[r2SCAN] HgS in R3m: cell volume V (hexagonal axes) = 781.8 Å³, number of atoms in the cell = 30
[PBEsol] WMo3N4 in P63mc: cell volume V (16 atoms) = 157.6 Å³
[BEEF-vdW] MgZr2Al in P4/mmm: cell volume V (4 atoms) = 83.95 Å³, volume per atom = 20.99 Å³
[r2SCAN] InAuO in P4222: cell volume V = 248.2 Å³, number of formula units Z = 4, volume per atom = 20.68 Å³
[r2SCAN+U] Rb2FeTiO4 in I-4: cell volume V = 273.9 Å³, number of formula units Z = 2, volume per atom = 17.12 Å³
[r2SCAN] Sr3Ag2Au3 in Cmcm: cell volume V = 841.9 Å³, number of formula units Z = 4
[PBEsol] BaSrCdAs2 in Cmc21: cell volume V (Z = 4) = 588.4 Å³
[r2SCAN+rVV10] CsCl4 in P21/c: cell volume V = 618.0 Å³, number of formula units Z = 4